First-principles data

We ran r2SCAN+rVV10 on Zn2InGa2As3Te2 in No. 5 and found that its volume of the unit cell (20 atoms) is 514.4 Å³.

When LiZrIrSn in F-43m is calculated with mBEEF, the volume of the unit cell (16 atoms) is 262.7 Å³.

We ran HSE06 on BiTa3O9 in No. 62 and found that its volume of the unit cell (52 atoms) is 630.8 Å³.

When BeHg3Te4 in Amm2 is calculated with LDA, the conventional cell volume is 485.3 Å³ and the number of formula units Z is 2.

When CeCuOTe in No. 129 is calculated with SevenNet-0 (machine-learned potential), the unit-cell volume is 158.1 Å³ and the number of atoms in the cell is 8.

When Ga3AlP2N2 in No. 35 is calculated with PET-OMAD-S (machine-learned potential), the unit cell volume (16 atoms) is 243.3 Å³.

We ran PBEsol on RbLi2YCl6 in R-3 and found that its volume of the unit cell (hexagonal axes, 30 atoms) is 852.3 Å³ and its volume per atom is 28.41 Å³.

When PbZrO2Br2 in P4mm is calculated with PBE+rVV10L, the conventional cell volume (6 atoms) is 125.6 Å³.

When K2TiWO6 in No. 123 is calculated with PET-OMat-S (machine-learned potential), the cell volume is 126.1 Å³, the number of formula units Z is 1 and the volume per atom is 12.61 Å³.

We ran r²SCAN on Y2Ti2O5S2 in No. 139 and found that its volume of the unit cell is 327.1 Å³ and its number of formula units Z is 2.

We ran HSE06 on AcSCl in No. 216 and found that its unit-cell volume is 348.9 Å³ and its number of formula units Z is 4.

We ran r²SCAN on TiVGeC in No. 164 and found that its cell volume (Z = 2) is 99.92 Å³ and its volume per atom is 12.49 Å³.